Calculations on MAX-phase Cr$_2$AlC with optB86b-vdW yield a unit-cell volume of 88.00 Å³ and a number of formula units Z of 2. With HSE, we obtain for VOF$_2$ [I4cm] a unit-cell volume (Z = 4) of 216.6 Å³.